[HSE06] α-quartz GeO₂, (P_Ge + v_O) complex (remark: P_Ge–v_O(+3) has rearranged away from the named sites; P_Ge–v_O(+3) may not be converged): binding energy (positive if they attract) (P_Ge(+1) + v_O(+2) → P_Ge–v_O(+3)) = -0.97 eV
[r2SCAN] wurtzite AlN, (C_N + Mg_Al) complex: binding energy (positive if they attract) (C_N(+1) + Mg_Al(-1) → C_N–Mg_Al(0)) = 0.97 eV, binding energy (positive if they attract) (C_N(0) + Mg_Al(-1) → C_N–Mg_Al(-1)) = 0.40 eV, binding energy (positive if they attract) (C_N(-1) + Mg_Al(-1) → C_N–Mg_Al(-2)) = -0.95 eV